Simulation summary

We ran RPBE on Mo10As7(101) [Pm] (slab: large) and found that its E_ads(N) from RPBE is -1.49 eV, its E_ads(O) from RPBE is -1.23 eV and its ΔE_N* − ΔE_O* (RPBE) is -0.26 eV.